DFT results

formula & space group & case & method & remark & result \\
\hline
aluminum nitride (AlN) & F$\bar{4}$3m & applied [110]–[001] shear of +4.5% & hybrid DFT (HSE06) & doubtful & electron effective mass 0.36 m₀ \\
CrI$_{2}$Cl & C2/m & - & r2SCAN+U+rVV10 & - & Curie temperature (Tc) 38 K; mean-field ordering temperature 103 K; Weiss temperature 103 K; magnon bandwidth 29 meV \\
SrCaHf2O6 & Imm2 & - & DFT (r2SCAN) & - & formation energy per atom -3.63 eV per atom \\
FeCoSi & Pnma & - & DFT (r2SCAN) & - & density 7.17 g cm⁻³; E$_{hull}$ (compound itself excluded from the hull) 128 meV/atom; cohesion energy 4.95 eV per atom; DOS at the Fermi level 0.64 per eV per atom \\
dysprosium antimonide (DySb) & Pm$\bar{3}$m & - & r2SCAN+rVV10 & - & average Dy Bader charge 1.50 e; average Sb Bader charge -1.50 e \\
La$_{8}$As$_{3}$PS$_{4}$ & R$\bar{3}$m & - & r2SCAN+rVV10 & - & La–P nearest-neighbor distance 2.98 Å; La–S nearest-neighbor distance 3.00 Å; La–As nearest-neighbor distance 3.01 Å \\
Sr$_{6}$(BP$_{4}$O$_{16}$)(PO$_{4}$) & I$\bar{4}$c2 & at T = 300 K & DFT (r2SCAN) & - & κ$_{L}$ along a in a single 100 nm grain 0.78 W/(m·K); intragranular κ$_{lat}$ along the b axis (grain size 100 nm) 0.78 W/(m·K); intragrain lattice thermal conductivity along c for a grain size of 100 nm 0.67 W/(m·K) \\
CdTa(BF$_{4}$)F$_{6}$ & P2$_{1}$/c & - & DFT (r2SCAN) & - & number of electrons in occupied 4d states per Cd atom 10; DOS-weighted average of E − E$_{VBM}$ over occupied Cd 4d states -4.14 eV; number of electrons in occupied 5d states per Ta atom 2.0; DOS-weighted average of E − E$_{VBM}$ over occupied Ta 5d states -2.85 eV; number of electrons in occupied 2p states per B atom 0.8; DOS-weighted average of E − E$_{VBM}$ over occupied B 2p states -4.19 eV \\